{"compound": "BaCaZnSe3", "space_group": "No. 63", "method": "r2SCAN+rVV10", "elastic tensor component C11 [GPa]": 88.8, "elastic tensor component C12 [GPa]": 32.5, "elastic tensor component C13 [GPa]": 17.1, "elastic tensor component C22 [GPa]": 66.4, "elastic tensor component C23 [GPa]": 19.5, "elastic tensor component C33 [GPa]": 67.2}
{"compound": "PuCuAl", "space_group": "No. 189", "method": "r2SCAN", "volumetric mass density [g/cm³]": 9.71, "decomposition energy (negative if stable) [meV/atom]": 47, "cohesion energy [eV/atom]": 3.87, "Fermi-level density of states [per eV per atom]": 0.73}
{"compound": "CrV2O6", "space_group": "No. 2", "method": "r2SCAN+U", "average electron effective mass [mₑ]": 5.30}
{"compound": "CrMnRh6", "space_group": "No. 187", "method": "r2SCAN", "PDOS(EF) of chromium 3d orbitals per eV per atom of Cr": 1.08, "PDOS(EF) of manganese 3d orbitals per eV per atom of Mn": 0.45, "PDOS(EF) of rhodium 4d orbitals per eV per atom of Rh": 0.99}
{"compound": "Ag2CuRhO4", "space_group": "P2/m", "method": "HSE06", "calculated E_gap [eV]": 0.8}
{"compound": "Mg4In", "space_group": "No. 87", "method": "r2SCAN", "density of states at the Fermi level [per eV per atom]": 0.38}
{"compound": "Rb2KScH6", "space_group": "Fm-3m", "method": "r2SCAN + spin-orbit coupling", "spin splitting ΔEVB [meV]": 0.00, "linear spin-splitting coefficient for holes [eV Å]": 0.00, "spin-splitting energy ΔE (CB) [meV]": 0.00, "spin-splitting coefficient α for conduction electrons [eV Å]": 0.00}
{"compound": "HfIrPtZn", "space_group": "No. 119", "system": "193Ir Mössbauer spectrum", "method": "r2SCAN", "Ir Mössbauer shift δ (w.r.t. Ir metal) [mm/s]": 0.18}
{"compound": "Am(SO4)2·4H2O", "space_group": "No. 70", "method": "r2SCAN+rVV10", "average Am Bader charge [e]": 2.64, "average H Bader charge [e]": 0.66, "average S Bader charge [e]": 4.10, "average O Bader charge [e]": -1.34}
{"compound": "Ti2Si", "space_group": "No. 129", "method": "r2SCAN", "bulk resistivity at room temperature [uOhm cm]": 46}
{"compound": "TmSeF", "space_group": "No. 62", "method": "r2SCAN", "density-of-states mass of conduction electrons [mₑ]": 4.5, "conduction band effective density of states Nc at 300 K [cm^-3]": 2.4e+20, "energy separation to the next conduction band [eV]": 0.00, "mh [mₑ]": 0.74, "hole density-of-states effective mass [mₑ]": 0.99, "effective valence band density of states (300 K) [cm^-3]": 2.5e+19}
{"compound": "Sc3GaC", "space_group": "No. 221", "system": "hole carriers", "method": "r2SCAN + spin-orbit coupling", "remark": "The undoped crystal's own electrons and holes change the coefficient by 10 μV/K or more up to 10²⁰ per cm³ at 300 K, up to 10²⁰ at 600 K and up to 10²¹ at 900 K, and the second set's often at heavier doping and lower temperature too. Those values, of which some even have their sign reversed, hang on the overlap, and on giving electrons and holes the same relaxation time. r2SCAN can close a real gap. HSE06 gives these bands no gap", "Seebeck coefficient at 900 K and a carrier concentration of 1e+18 cm⁻³ [μV/K]": -10, "Seebeck coefficient at 900 K and a carrier concentration of 1e+19 cm⁻³ [μV/K]": -8, "Seebeck coefficient at 900 K and a carrier concentration of 1e+20 cm⁻³ [μV/K]": 10, "Seebeck coefficient at 900 K and a carrier concentration of 1e+21 cm⁻³ [μV/K]": 110}
{"compound": "Cu2CdSiSe3S", "space_group": "Cm", "method": "r2SCAN", "Pugh's ductility index (B/G)": 2.59, "longitudinal speed of sound [km/s]": 4.54, "transverse wave speed cT [km/s]": 2.29, "vm [km/s]": 2.57, "Debye temperature θD [K]": 275, "κph,min [W m⁻¹ K⁻¹]": 0.66}
{"compound": "TmN", "space_group": "Fm-3m", "method": "HSE06", "remark": "4f levels left out", "calculated direct gap Eg^dir [eV]": 1.56}
{"compound": "Y2RhZn16", "space_group": "No. 160", "method": "r2SCAN", "PDOS(EF) of yttrium 4d orbitals per eV per atom of Y": 1.20, "PDOS(EF) of rhodium 4d orbitals per eV per atom of Rh": 0.64, "PDOS(EF) of zinc 3d orbitals per eV per atom of Zn": 0.010}
{"compound": "melt-quenched amorphous 37.9Ta2O5·62.1SiO2", "method": "r2SCAN+rVV10", "remark": "a learned potential made the glass; this method failed its lab check; its conductivities tend to be low", "κAF at 300 K [W m⁻¹ K⁻¹]": 0.620, "thermal diffusivity at 300 K [mm²/s]": 0.319}